DFT results

* SnReS4 (space group C2/m), at 4 GPa: r²SCAN+rVV10 longest distance from Re to its first shell of neighbours 2.409 Å, change in volume -11.46 %